Simulation summary

Within r²SCAN+rVV10, rhombohedral calcium lead bromide CaPb2Br6 in R-3m is found to have a magnetic moment of 0.00 μB per formula unit.
Within PBEsol+SOC, hexagonal UPtAl intermetallic in P-62m (remark: other calculations of this phase find no net moment) is found to have a net moment per formula unit of 1.64 μB.